DFT results

Calculations on Rh4LiSn7 (C2/m) (close pair) with r2SCAN meta-GGA yield a d<sub>min</sub>(Li–Li) of 3.021 Å.